Calculated properties

Crystal; Space group; Case; Method; Remark; Result; experimental value
MgRuSn4; I4/mcm; -; r2SCAN; -; "electron phonon coupling lambda 0.26; three lowest branches share of lambda 14 %; superconducting temperature 0.00 K; superconducting temperature anisotropic 0.00 K; Sommerfeld coefficient with phonon enhancement 4.4 mJ/(K² mol of formula units); states of both spins at Fermi level 0.25 per eV per atom"; -
Al₄Rh₅Zr; P4/mmm; -; r2SCAN; -; "plasma frequency 4.41 eV; rms Fermi velocity 6.13 ×10⁵ m/s; resistivity times mean free path 18.0 ×10⁻¹⁶ Ω m²; lowest plasma frequency 4.14 eV; highest plasma frequency 4.54 eV; resistivity times mean free path along best axis 16.3 ×10⁻¹⁶ Ω m²"; -
C12H12N2O2S2Zn; Fdd2; -; r²SCAN+rVV10; -; "quadrupole coupling size (Zn) 19.1 MHz; highest NQR line (Zn) 5.24 MHz; field gradient Vzz (O) 12.9 ×10²¹ V/m²; field gradient's asymmetry (O) 0.36; quadrupole coupling size (O) 8.00 MHz; highest NQR line (O) 2.34 MHz"; -
moncheite (platinum ditelluride); -; absolute temperature 600 K; r²SCAN+rVV10; -; "median free path (heat carriers) 21 nm; median speed (heat carriers) 1.9 km/s; median lifetime (heat carriers) 9.9 ps"; -
NiTe₅Zn₃; P3; non-spin-polarized; r²SCAN+rVV10; -; energy of formation -0.38 eV per atom; -
Pt₂Sc(001) slab; I4₁/amd; -; r2SCAN; -; surface energy 1.86 J/m²; -
CoLa₂O₅; P1; -; r²SCAN+U; -; "energy above hull 92 meV/atom; density 5.66 g/cm³"; -
NbTa₈W₂; C2/m; -; r2SCAN; -; "unscreened plasma energy of free electrons 5.88 eV; least unscreened plasma energy over polarisations 5.64 eV; lowest plasmon 22.80 eV; plasmonic quality −ε1/ε2 at 633 nm 0.08; sunlight absorbed by an opaque piece 34 %; daylight through a 10 nm film 29 %"; -
lithium aluminum sulfate; C2/m; -; r2SCAN; -; "quadrupole coupling size (Al) 4.07 MHz; highest NQR line (Al) 1.17 MHz; field gradient Vzz (S) -3.16 ×10²¹ V/m²; field gradient's asymmetry (S) 0.41; quadrupole coupling size (S) 5.30 MHz; highest NQR line (S) 2.72 MHz"; -
Sr3Fe2O5Br2; I4/mmm; -; r²SCAN+U+rVV10; -; "bulk over shear modulus 1.49; longitudinal sound speed 4.59 km/s; transverse sound speed 2.73 km/s; mean sound speed 3.02 km/s; Debye temperature 353 K; minimum lattice thermal conductivity 0.86 W/(m K)"; -
cubic tetraarsenic hexoxide; -; -; r²SCAN+rVV10; -; "energy above hull 8 meV/atom; cohesive energy 4.23 eV/atom; density 4.03 g/cm³"; cohesive energy = 4.1007 eV per atom (arsenolite, 0 K), density = 3.87 g/cm³ (arsenolite, 298 K, X-ray density)
BaMgBiF; P4/nmm; O on Bi's site, in the growth that favours it most; r²SCAN+rVV10 with HSE06 band edges; -; "formation energy with Fermi level at valence band top (charge +1) 1.10 eV; formation energy with Fermi level at valence band top (charge 0) 2.36 eV; formation energy with Fermi level at valence band top (charge -1) 3.96 eV"; -
AgF₅Fe; C2/c; -; r²SCAN+U; -; "site moments (Ag) -0.54 μB; site moments (Fe) 4.01 μB"; -
V₃Pd on a ZnO(101̄0) substrate; -; -; r²SCAN with HSE06 band edges; this method failed its lab check; "electron barrier -0.04 eV; hole barrier 2.54 eV"; -
C₆N₉Pr; Cmcm; -; r2SCAN; -; "electron density of states mass 2.0 m_e; effective density of conduction states at 300 K 7e+19 per cm³; distance to the next conduction band 0.45 eV; hole mass 9.8 m_e; hole density of states mass 11 m_e; effective density of valence states at 300 K 9.1e+20 per cm³"; -
La₂Mg₃Sc; P4/mmm; -; r2SCAN; -; magnon bandwidth 253 meV; -